DFT (PBEsol) predicts that monoclinic Mg₆S₃Se₂Te (Cm) has a cell volume of 606.6 Å³ and a number of atoms in the cell of 24.
SevenNet-l3i5 (machine-learned potential) gives orthorhombic MnO₂ (Pnnm) a cell volume V of 58.38 Å³, a number of atoms in the cell of 6 and a volume per atom of 9.730 Å³.
DFT (PBEsol) gives tetragonal V₃PdCu₃Mg (P4mm) a cell volume V (8 atoms) of 106.0 Å³ and a volume per atom of 13.25 Å³.
DFT (r2SCAN) gives NaMo2S4 (C2/m) a conventional cell volume of 268.1 Å³, a number of formula units Z of 2 and a volume per atom of 19.15 Å³.
hybrid DFT (HSE06) gives Zr3NbSi4 (Pm) a conventional cell volume of 134.8 Å³ and a number of atoms in the cell of 8.
r2SCAN+rVV10 gives Mg3ZnZr4Rh4 (I4mm) a unit-cell volume of 416.8 Å³, a number of formula units Z of 2 and a volume per atom of 17.37 Å³.
DFT (PBEsol) gives famatinite InGa₃As₄ a volume of the unit cell of 383.8 Å³ and a number of formula units Z of 2.
DFT (r2SCAN) predicts that orthorhombic FeNi₇N (Pmma) has a unit-cell volume (Z = 2) of 187.6 Å³.